DFT results

[HSE06, as a correction to r2SCAN+rVV10] PbBi5O19N4F (P1), (001) surface plane: surface ionization potential from the HSE06 hybrid functional = 8.87 eV, HSE06 electron affinity of the most stable surface = 6.38 eV
[DFT (r2SCAN)] PtTi2P2 (P63/mmc): Pt–P nearest-neighbor distance = 2.22 angstrom, Ti–P nearest-neighbor distance = 2.53 angstrom
[r2SCAN+rVV10] Ac2Te2S (Cmc21): E_above_hull = 35 meV atom⁻¹, atomisation energy per atom = 5.27 eV/atom, density ρ = 6.77 g/cm³, formation energy with SOC = -2.106 eV/atom
[DFT (r2SCAN)] Sc5Au3 (P63/mcm): density of electronic states at εF = 1.31 per eV per atom